Simulation summary

compound  symmetry  theory  remark  result
Ce₂CrN₃  Immm, orthorhombic  r²SCAN  metallic, and in good metals electrons carry most of the heat  ratio of bulk to shear moduli (K/G) 1.69; v_l 6.51 km/s; v_t 3.74 km/s; mean sound velocity v_m 4.15 km/s; Θ_D 518 K; κ_ph,min 1.4 W/m·K
Ru(0001) (P6₃/mmc)/LaCrO₃(110) (Pnma) stack  -  r2SCAN+rVV10  -  shortest interatomic distance across the interface 2.00 angstrom; potential step due to the interface dipole 1.06 eV